Within r²SCAN+rVV10, orthorhombic palladium disulfide(010) (#61) (5.6 Å thick layer) is found to have a calculated smallest valence-to-conduction band gap at the same k-point of 0.870 eV. tetragonal In<sub>3</sub>P<sub>2</sub>Sb (#119) was studied in HSE06, where its calculated smallest valence-to-conduction band gap at the same k-point equals 0.689 eV.